First-principles data

r2SCAN predicts that FeRh6Pt5 in Immm has a states at Fermi level with spin-orbit coupling of 1.20 per eV per atom and a cohesive energy with spin-orbit coupling of 5.24 eV/atom.

r2SCAN predicts that CuSnAs2 in #122 has a states at Fermi level with spin-orbit coupling of 0.56 per eV per atom.

r2SCAN gives Hf3Zr2Ge4 in #14 a states at Fermi level with spin-orbit coupling of 0.55 per eV per atom.

r2SCAN+rVV10 predicts that InSnSbS in R3m has a states at Fermi level with spin-orbit coupling of 0.005 per eV per atom.

r2SCAN gives YAgAu2Al2 in #164 a states at Fermi level with spin-orbit coupling of 0.39 per eV per atom.

r2SCAN gives Sc3Zr3RuBi2 in #189 a states at Fermi level with spin-orbit coupling of 0.85 per eV per atom.

r2SCAN gives TiCu5Sn2 in #123 a states at Fermi level with spin-orbit coupling of 0.32 per eV per atom.

r2SCAN gives Y3Pt2Ga4 in C2/m a states at Fermi level with spin-orbit coupling of 0.29 per eV per atom.

r2SCAN gives CsTl2(CO3)2 in #2 a states at Fermi level with spin-orbit coupling of 0.14 per eV per atom.

r2SCAN predicts that Mg3Ir4Sn in #47 has a states at Fermi level with spin-orbit coupling of 0.31 per eV per atom.

r2SCAN gives Na3Tl2CaO6 in #12 a states at Fermi level with spin-orbit coupling of 0.38 per eV per atom.

r2SCAN predicts that Sr2Pt3CuGa4 in #115 has a states at Fermi level with spin-orbit coupling of 0.45 per eV per atom.

r2SCAN+rVV10 predicts that BaPdBi2 in #65 has a states at Fermi level with spin-orbit coupling of 0.16 per eV per atom.

r2SCAN gives Pd6In2Sb in P-62m a states at Fermi level with spin-orbit coupling of 0.35 per eV per atom.

r2SCAN+rVV10 gives La4PdTe3 in P2/c a states at Fermi level with spin-orbit coupling of 0.58 per eV per atom.

r2SCAN predicts that V2IrN in #160 has a states at Fermi level with spin-orbit coupling of 0.74 per eV per atom and a cohesive energy with spin-orbit coupling of 6.04 eV/atom.

r2SCAN gives TaNbNiPd in P4mm a states at Fermi level with spin-orbit coupling of 0.54 per eV per atom.

r2SCAN gives SrAgAuSn2 in #119 a states at Fermi level with spin-orbit coupling of 0.31 per eV per atom.

r2SCAN predicts that CaPt5As in #123 has a states at Fermi level with spin-orbit coupling of 0.36 per eV per atom.

r2SCAN gives Pd2AsTe in #14 a states at Fermi level with spin-orbit coupling of 0.48 per eV per atom.

r2SCAN predicts that SrAgAuIn in R3m has a states at Fermi level with spin-orbit coupling of 0.44 per eV per atom.

r2SCAN predicts that YIr6Ge4 in #187 has a states at Fermi level with spin-orbit coupling of 0.32 per eV per atom.

r2SCAN gives Ni2Pt2Zn3 in #12 a states at Fermi level with spin-orbit coupling of 0.56 per eV per atom and a cohesive energy with spin-orbit coupling of 3.74 eV/atom.

r2SCAN gives La4Pt2In5 in #10 a states at Fermi level with spin-orbit coupling of 0.70 per eV per atom.